According to GW (G0W0 from r2SCAN), CaTi2O5 (No. 55) has a quasiparticle weight at valence top of 0.74 and a quasiparticle weight at conduction bottom of 0.75.